PbNbTe2 [P-6m2]; r2SCAN+rVV10; conventional cell volume (4 atoms): 115.9 Å³
NbGe [P63/mmc]; r²SCAN; conventional cell volume: 72.36 Å³; number of formula units Z: 2; volume per atom: 18.09 Å³
tetragonal Mo$_{5}$V$_{3}$ [P4/mmm]; r²SCAN; conventional cell volume (Z = 1): 117.1 Å³
rhombohedral Ge$_{2}$SSe [R-3m]; PW91; conventional cell volume (hexagonal axes): 264.0 Å³; number of formula units Z: 3
L12 Ir$_{3}$V; MACE-MPA-0 (machine-learned potential); conventional cell volume (Z = 1): 56.61 Å³
monoclinic Hf$_{2}$S$_{2}$Se$_{4}$V [C2]; rVV10; conventional cell volume (Z = 2): 419.0 Å³; volume per atom: 23.28 Å³
cubic Ir$_{2}$O$_{7}$V$_{2}$ [Fd-3m]; PBE+U; conventional cell volume (Z = 8): 938.1 Å³
Zr4Ir4Si3Ge [Pm]; HSE; conventional cell volume (12 atoms): 192.8 Å³
tetragonal Co$_{2}$GaIr$_{2}$Ti$_{2}$Zn [P-4m2]; PET-OMat-S (machine-learned potential); conventional cell volume: 108.3 Å³; number of atoms in the cell: 8
A15 GaV$_{3}$ [Pm-3n]; PBE0; conventional cell volume: 117.4 Å³; number of formula units Z: 2; volume per atom: 14.67 Å³
TlYO2(NO3)2 [P2/c]; r2SCAN+rVV10; conventional cell volume (Z = 2): 277.4 Å³
tetragonal BrCl$_{4}$Cs$_{2}$OTa [I4mm]; WC; conventional cell volume: 513.7 Å³; number of formula units Z: 2; volume per atom: 28.54 Å³